Calculated properties

r2SCAN meta-GGA predicts that YSc2Pt3 (space group P4/mmm) has an elastic constant C11 of 188 GPa, an elastic constant C12 of 108 GPa, an elastic constant C13 of 115 GPa, an elastic constant C33 of 203 GPa, an elastic constant C44 of 43.5 GPa and an elastic constant C66 of 51.2 GPa.
r2SCAN+rVV10 predicts that C9H13N4NdO9 (space group No. 2) has an elastic constant C45 of 1.5 GPa, an elastic constant C46 of 6.1 GPa and an elastic constant C56 of 1.5 GPa.
r2SCAN meta-GGA gives rutile IrO2 an elastic constant C11 of 339 GPa, an elastic constant C12 of 280 GPa, an elastic constant C13 of 212 GPa, an elastic constant C33 of 669 GPa, an elastic constant C44 of 117 GPa and an elastic constant C66 of 230 GPa.
r2SCAN meta-GGA gives GdMoB4 (space group Pbam) an elastic constant C44 of 211 GPa, an elastic constant C55 of 208 GPa and an elastic constant C66 of 209 GPa.
r2SCAN+rVV10 gives Zn2Sn2Sb3P (space group No. 5) an elastic constant C46 of -0.1 GPa.
r2SCAN meta-GGA predicts that HfPd5Pt6 (space group No. 10) has an elastic constant C46 of -22.0 GPa.
r2SCAN+U+rVV10 gives FeSb2F12 (space group No. 2) an elastic constant C45 of 2.5 GPa, an elastic constant C46 of -3.0 GPa and an elastic constant C56 of -4.5 GPa.
r2SCAN meta-GGA gives UMoB4 (space group Cmmm) an elastic constant C44 of 228 GPa, an elastic constant C55 of 218 GPa and an elastic constant C66 of 217 GPa.
r2SCAN meta-GGA predicts that Eu2TiO5 (space group Pnma) has an elastic constant C11 of 195 GPa, an elastic constant C12 of 87.7 GPa, an elastic constant C13 of 99.1 GPa, an elastic constant C22 of 243 GPa, an elastic constant C23 of 114 GPa and an elastic constant C33 of 195 GPa.
r2SCAN meta-GGA gives CrPd6Pt2 (space group No. 2) an elastic constant C45 of -12.4 GPa, an elastic constant C46 of -1.9 GPa and an elastic constant C56 of 10.7 GPa.
r2SCAN meta-GGA gives Ni3RhGa4 (space group No. 146) an elastic constant C15 of -0.7 GPa.
r2SCAN+rVV10 gives Ba5CaTe6 (space group No. 12) an elastic constant C11 of 57.9 GPa, an elastic constant C12 of 17.4 GPa, an elastic constant C13 of 25.0 GPa, an elastic constant C22 of 57.7 GPa, an elastic constant C23 of 24.9 GPa and an elastic constant C33 of 50.2 GPa.